| formula | space group | case | theory | birefringence (λ = 2090 nm) | shortest phase-matching SHG output wavelength [nm] |
|---|---|---|---|---|---|
| tetragonal Li2HgSiTe4 | I-4 | wavelength: 2090 | crystal optics for second-harmonic generation (r2SCAN's bands, shifted to HSE06's gap) | 0.130 | 765 |